First-principles data

Compound & Symmetry & Method & Result \\
\hline
Cd2Sn2AsSb3 & C2 & PET-OMAD-S (machine-learned potential) & unit-cell volume 520.5 Å³; number of formula units Z 2; volume per atom 32.53 Å³ \\
Ni4Sn3Sb & Pmm2 & GGA-PBEsol & unit-cell volume 133.8 Å³; number of formula units Z 1 \\
Ca2AsPS6 & R3 & LDA & unit-cell volume (hexagonal axes, Z = 3) 677.6 Å³ \\
Cs2Pd3ThS6 & Fmmm & r2SCAN+rVV10 & unit-cell volume (Z = 8) 2561 Å³; volume per atom 26.68 Å³ \\
CuGeSb2S5 & P3m1 & LDA & unit-cell volume (Z = 1) 174.7 Å³; volume per atom 19.41 Å³ \\
CaWO4 & I41/a & PET-OMAD-S (machine-learned potential) & unit-cell volume (Z = 4) 307.3 Å³; volume per atom 12.81 Å³ \\
La2TiInO6 & R-3 & GGA-PBEsol & unit-cell volume (hexagonal axes, 30 atoms) 390.6 Å³ \\
Sr2Sb2Te & I4/mmm & r2SCAN+SOC & unit-cell volume 337.7 Å³; number of formula units Z 2; volume per atom 33.77 Å³ \\
CaInSbSe & R3m & SevenNet-l3i5 (machine-learned potential) & unit-cell volume (hexagonal axes, 12 atoms) 433.7 Å³ \\
TaTi3 & I4/mmm & GGA-PBEsol & unit-cell volume 135.4 Å³; number of atoms in the cell 8 \\
Ti6ZnSn & P-6m2 & PET-OMAD-S (machine-learned potential) & unit-cell volume 132.5 Å³; number of atoms in the cell 8 \\
BaSrBiTaO6 & Cm & SevenNet-0 (machine-learned potential) & unit-cell volume (Z = 2) 314.4 Å³ \\